DFT results

According to r2SCAN with HSE06 band edges, the Be_Si defect in As4Be2SiSn (#82) (remark: further charges may be stable) has a (2-/-) charge transition level above the VBM of 0.14 eV and a (2-/-) charge transition level below the CBM of 1.18 eV.
At the r2SCAN level, Ni6In2C (P4/mmm) shows an interband imaginary permittivity ε″ at 0.5 eV of 67, an interband imaginary permittivity ε″ at 0.75 eV of 58, an interband imaginary permittivity ε″ at 1 eV of 46, an interband imaginary permittivity ε″ at 1.25 eV of 30, an interband imaginary permittivity ε″ at 1.5 eV of 20 and an interband imaginary permittivity ε″ at 2 eV of 13.
At the LDA level, the In_Mg defect (2-fold site) in Au2BaMg5 (#71) (1/20 substitution) shows a density of states N(E) averaged over approximately EF ± 0.4 eV of 0.532 states/eV per atom.
At the r2SCAN level, La3Ga4Cl (I4/mcm) shows a plasma frequency of 2.6 eV, a root-mean-square Fermi velocity of 0.44 ×10⁶ m/s, a spin-summed density of states at the Fermi energy of 0.32 per eV per atom, an EPC constant λ of 0.32, an electron–phonon transport coupling constant λtr of 0.33 and an energy below which phonons contribute 50% of the transport coupling constant λtr of 13 meV.
At the r2SCAN+rVV10 level, AcK3La2S6 (#12) shows an electron effective mass me* at 19° from c of 0.69 mₑ and an effective mass of electrons in the plane perpendicular to that direction of 0.66 mₑ.
At the r2SCAN level, CH4N2Se (#26) shows a hole conductivity effective mass (directional harmonic mean) of 1.177 mₑ.
At the r2SCAN level, AlAu2Mn (#123) shows a number of electrons in occupied 5d states per Au atom of 9.6, an occupied Au 5d band center relative to the Fermi level of -5.58 eV, a number of electrons in occupied 3d states per Mn atom of 5.5, an occupied Mn 3d band center relative to the Fermi level of -3.54 eV, a number of electrons in occupied 3p states per Al atom of 2.6 and an occupied Al 3p band center relative to the Fermi level of -4.52 eV.
According to r2SCAN, Pt5AgZn4 (P4/mmm) has an average Bader charge of Pt of -0.59 e, an average Bader charge of Ag of 0.24 e and an average Bader charge of Zn of 0.68 e.
According to r2SCAN, Cu4FeZn5 (#123) (remark: metallic, and in good metals electrons carry most of the heat) has a K/μ of 2.73, a longitudinal acoustic velocity of 4.86 km s⁻¹, a transverse acoustic velocity of 2.41 km s⁻¹, an average sound velocity of 2.71 km s⁻¹, a θD of 348 K and a minimum lattice contribution to the thermal conductivity of 1.0 W/mK.
According to PET-OMAD-S (machine-learned potential), AuH2Li (11-20) (#166) (4.7-Å-thick slab) has a surface energy σ of 0.42 J m-2.
According to BLYP, B2FeIrSc (#119) has a density of states N(E) averaged over approximately EF ± 0.2 eV of 0.700 states/eV per atom, a spin polarization P close to the Fermi level of -40.50 % and a maximum local spin moment of 1.797 μ_B.
According to r2SCAN, CoMnSi2Y2 (#115) has a R at λ = 450 nm of 39 %, a R at λ = 550 nm of 46 %, a R at λ = 633 nm of 48 % and a R at λ = 650 nm of 49 %.
According to LDA, C12H24N2S2 (#2) (pressure: 4.5 GPa) has a hole conductivity effective mass (directional harmonic mean) of 4.989 mₑ.
At the r2SCAN level, Co6HfZn6 (#71) shows an absolute value of the spin moment μS at the Co site (SOC included) of 1.69 μ_B and a net spin moment with SOC of 9.32 μB per formula unit.
According to r2SCAN, Ag17Cu23 (#1) has a modulus of rigidity of 30 GPa and a tensile modulus of 83 GPa.
According to PBEsol, the (010) surface of Pb2HgS2I2 (C2/m) (11.1 Å film) has a valence band maximum below the vacuum level of 5.69 eV.